{"compound": "scandium zirconate", "space_group": "P1, No. 1", "method": "DFT-r2SCAN", "largest ωLO among the polar modes [cm-1]": 760}
{"compound": "BiInS3", "space_group": "Pnma", "method": "r²SCAN and r²SCAN+rVV10", "largest ωLO among the polar modes [cm-1]": 313}
{"compound": "sarcopside-type cobaltous phosphate", "method": "r²SCAN+U and HSE06", "largest ωLO among the polar modes [cm-1]": 1151}
{"compound": "LiCa3RuO6", "space_group": "R-3c, No. 167", "method": "r²SCAN and HSE06", "largest ωLO among the polar modes [cm-1]": 736}
{"compound": "Zn3MnFe8O16", "space_group": "P-4m2, No. 115", "method": "r²SCAN+U and HSE06", "largest ωLO among the polar modes [cm-1]": 635}
{"compound": "CdZn3O4", "space_group": "Pmn21, No. 31", "method": "DFT-r2SCAN", "largest ωLO among the polar modes [cm-1]": 553}
{"compound": "BZBP", "space_group": "Pmn21, No. 31", "method": "DFT-r2SCAN", "largest ωLO among the polar modes [cm-1]": 1462}
{"compound": "copper chromium disulfide", "space_group": "R3m, No. 160", "method": "r²SCAN and PBEsol+U", "largest ωLO among the polar modes [cm-1]": 410}
{"compound": "AuPS4", "space_group": "P-1, No. 2", "method": "r²SCAN and r²SCAN+rVV10", "largest ωLO among the polar modes [cm-1]": 619}
{"compound": "BaHfV2O8", "space_group": "P-3m1, No. 164", "method": "DFT-r2SCAN", "largest ωLO among the polar modes [cm-1]": 988}
{"compound": "RbUO3Cl", "space_group": "P21/m", "method": "DFT-r2SCAN", "largest ωLO among the polar modes [cm-1]": 910}
{"compound": "BaAuF4", "space_group": "I4/mcm, No. 140", "method": "r²SCAN and HSE06", "largest ωLO among the polar modes [cm-1]": 475}
{"compound": "Zr2Ni2GaSb", "space_group": "I-42d, No. 122", "method": "DFT-r2SCAN", "largest ωLO among the polar modes [cm-1]": 267}
{"compound": "LaMg2ZnP3", "space_group": "P63/mmc, No. 194", "method": "DFT-r2SCAN", "largest ωLO among the polar modes [cm-1]": 423}
{"compound": "Ca3Al2Si3O12", "space_group": "Ia-3d", "method": "DFT-r2SCAN", "largest ωLO among the polar modes [cm-1]": 1001}
{"compound": "Cs3GeF7", "space_group": "P4/mbm, No. 127", "method": "DFT-r2SCAN", "largest ωLO among the polar modes [cm-1]": 620}
{"compound": "TaRhGe", "space_group": "F-43m", "method": "DFT-r2SCAN", "largest ωLO among the polar modes [cm-1]": 281}
{"compound": "Te2O3F2", "space_group": "P-1, No. 2", "method": "r²SCAN and r²SCAN+rVV10", "largest ωLO among the polar modes [cm-1]": 797}
{"compound": "NiGeIrO6", "space_group": "P-31c, No. 163", "method": "r²SCAN+U and HSE06", "largest ωLO among the polar modes [cm-1]": 706}
{"compound": "MnMoF5", "space_group": "C2/c, No. 15", "method": "r²SCAN+U and HSE06", "largest ωLO among the polar modes [cm-1]": 657}
{"compound": "AlPS4", "space_group": "P-42c", "method": "r²SCAN and r²SCAN+rVV10", "largest ωLO among the polar modes [cm-1]": 599}
{"compound": "mercury amide chloride", "space_group": "Pmma, No. 51", "method": "r²SCAN and r²SCAN+rVV10", "largest ωLO among the polar modes [cm-1]": 3377}
{"compound": "BaPdTe", "space_group": "P63/mmc, No. 194", "method": "r²SCAN and r²SCAN+rVV10", "largest ωLO among the polar modes [cm-1]": 147}
{"compound": "La3PSe6", "space_group": "Cmc21, No. 36", "method": "r²SCAN and r²SCAN+rVV10", "largest ωLO among the polar modes [cm-1]": 342}
{"compound": "Y3FeO6", "space_group": "Cmc21", "method": "r²SCAN+U and HSE06", "largest ωLO among the polar modes [cm-1]": 694}
{"compound": "potassium orthonitrate", "space_group": "Pnma, No. 62", "method": "DFT-r2SCAN", "largest ωLO among the polar modes [cm-1]": 972}
{"compound": "SrMg2Ga2N4", "space_group": "Cm", "method": "DFT-r2SCAN", "largest ωLO among the polar modes [cm-1]": 737}
{"compound": "Ba2CaCr2O6", "space_group": "I4/mmm", "method": "r²SCAN+U and HSE06", "largest ωLO among the polar modes [cm-1]": 663}
{"compound": "spiroffite (Mn2Te3O8)", "method": "r²SCAN+U and HSE06", "largest ωLO among the polar modes [cm-1]": 768}
{"compound": "FeGaF5", "space_group": "Immm, No. 71", "method": "r²SCAN+U and HSE06", "remark": "has imaginary modes", "largest ωLO among the polar modes [cm-1]": 715}
{"compound": "delta-germanium disulphide", "method": "r²SCAN and r²SCAN+rVV10", "largest ωLO among the polar modes [cm-1]": 433}
{"compound": "ZnMnSiO4", "space_group": "Cmcm", "method": "r²SCAN+U and HSE06", "largest ωLO among the polar modes [cm-1]": 1020}